Calculations on orthorhombic LiLa2O3H (Immm) with MACE-MPA-0 (machine-learned potential) yield a cell volume V (Z = 2) of 175.3 Å³ and a volume per atom of 12.52 Å³.
Calculations on cubic Mn3AlC (Pm-3m) with DFT (r2SCAN) yield a unit-cell volume (Z = 1) of 62.15 Å³.
With OFR2, we obtain for orthorhombic Hf2PtSi2 (Immm) a conventional cell volume (Z = 2) of 162.3 Å³.
With DFT (PBEsol), we obtain for orthorhombic ZrPdSi (Pnma) a cell volume V (Z = 4) of 192.8 Å³ and a volume per atom of 16.07 Å³.
With r2SCAN+U, we obtain for Ba8Fe7GaSi4O28 (P1) a volume of the unit cell (Z = 1) of 757.9 Å³.
Calculations on tetragonal KLiHgTe2 (I-4m2) with DFT (PBEsol) yield a cell volume V (Z = 2) of 300.1 Å³.
With DFT (r2SCAN), we obtain for cubic MgRu4Si3 (Im-3m) a cell volume V of 202.4 Å³ and a number of formula units Z of 2.
With DFT (r2SCAN), we obtain for tetragonal Zr4NbAu3 (P4/mmm) a volume of the unit cell (Z = 1) of 160.2 Å³.
With revPBE, we obtain for B2 ScAg (Pm-3m) a volume of the conventional unit cell of 41.72 Å³ and a number of formula units Z of 1.
With DFT (PBEsol), we obtain for trigonal Ta3NbN2 (P3m1) a unit cell volume of 79.58 Å³ and a number of formula units Z of 1.
With DFT (PBEsol), we obtain for BaMg2AgIn (Fmm2) a cell volume V (Z = 4) of 548.4 Å³.
With DFT (PBE), we obtain for LaPt2Si2 (P4/nmm) a unit cell volume (10 atoms) of 184.8 Å³.
With DFT (r2SCAN), we obtain for cubic Cr3Pt (Pm-3n) a volume of the unit cell (Z = 2) of 111.6 Å³.
With DFT (r2SCAN), we obtain for MoNi7 (P-6m2) a volume of the unit cell (Z = 1) of 88.05 Å³.
With DFT (PBEsol), we obtain for C15 ZrCr2 (Fd-3m) a conventional cell volume of 350.4 Å³ and a number of atoms in the cell of 24.
Calculations on orthorhombic SnGe2SiO8 (Pmmm) with SevenNet-l3i5 (machine-learned potential) yield a cell volume (12 atoms) of 120.0 Å³.
Calculations on tetragonal SrCuSeF (P4/nmm) with PET-MAD-S 1.6 (machine-learned potential) yield a unit cell volume (8 atoms) of 145.5 Å³.
With PBE+D3(BJ), we obtain for trigonal Cd2Au2O5 (P-3m1) a unit cell volume of 117.4 Å³ and a number of atoms in the cell of 9.
Calculations on tetragonal LiCd2AlSe4 (I-4) with hybrid DFT (HSE06) yield a unit cell volume (Z = 2) of 412.6 Å³ and a volume per atom of 25.78 Å³.
Calculations on Zr5CuCd4 (P4/n) with DFT (r2SCAN) yield a unit cell volume (Z = 2) of 420.4 Å³.
With hybrid DFT (HSE06), we obtain for orthorhombic InAlP2 (Pmn2_1) a unit cell volume of 183.2 Å³ and a number of formula units Z of 2.
With DFT (PBEsol), we obtain for 15R-ZnS (R3m) a cell volume (hexagonal axes) of 576.5 Å³, a number of atoms in the cell of 30 and a volume per atom of 19.22 Å³.
Calculations on monoclinic GeSb2Se6 (C2/c) with r2SCAN+rVV10 yield a cell volume of 1059 Å³ and a number of atoms in the cell of 36.
Calculations on monoclinic InGa2AlP3Sb (Cm) with HISS yield a volume of the conventional unit cell of 372.4 Å³ and a number of formula units Z of 2.
With DFT (r2SCAN), we obtain for cubic Pd3Pb (Pm-3m) a volume of the unit cell of 67.79 Å³, a number of formula units Z of 1 and a volume per atom of 16.95 Å³.
With PET-OMat-S (machine-learned potential), we obtain for monoclinic Ti3Zr3N4 (Cm) a unit cell volume of 263.5 Å³ and a number of formula units Z of 2.
Calculations on tetragonal KMg2Cd2As3 (P-4m2) with DFT (r2SCAN) yield a unit-cell volume (8 atoms) of 207.5 Å³ and a volume per atom of 25.94 Å³.
With DFT (PBE), we obtain for cubic V6OsGe (Pm-3) a conventional cell volume (Z = 1) of 109.2 Å³.
Calculations on tetragonal Ba4Zr3TiO12 (I4mm) with DFT (r2SCAN) yield a unit cell volume of 573.6 Å³, a number of formula units Z of 2 and a volume per atom of 14.34 Å³.
With DFT (PBEsol), we obtain for hexagonal SrCo2Al9 (P6/mmm) a volume of the unit cell (Z = 1) of 206.8 Å³ and a volume per atom of 17.23 Å³.
With DFT (r2SCAN), we obtain for cubic NiRu2Al (F-43m) a volume of the conventional unit cell of 207.1 Å³, a number of atoms in the cell of 16 and a volume per atom of 12.94 Å³.
Calculations on tetragonal Ba2EuTaO6 (I4/m) with DFT (r2SCAN) yield a cell volume of 309.2 Å³ and a number of atoms in the cell of 20.